Compound	Space group	Case	Method	Seebeck coefficient at room temperature and a carrier concentration of 1e+18 cm⁻³ [uV/K]	Seebeck coefficient at room temperature and a carrier concentration of 1e+19 cm⁻³ [uV/K]	Seebeck coefficient at room temperature and a carrier concentration of 1e+20 cm⁻³ [uV/K]	Seebeck coefficient at room temperature and a carrier concentration of 1e+21 cm⁻³ [uV/K]
Ca₄AsPO	I4mm, #107	holes	r²SCAN with spin–orbit coupling	512	316	144	56